First-principles data

compound & space group & system & theory & γ$_{avg}$ [J/m2] & tensile surface stress averaged over both faces and all in-plane directions [N/m] \\
\hline
HfZr$_{2}$Si$_{2}$(110) surface & No. 127 & terminated by half a plane of Si, with Zr beneath and, on the other side, terminated by half a plane of Si, with Zr$_{2}$Si$_{2}$ beneath & r²SCAN & 2.26 & 1.9 \\
Ag2ZnGeTe4 & I-4 & (001) surface, ending in half a plane of AgZn over 2 Te & r2SCAN+rVV10 & 0.62 & 0.2 \\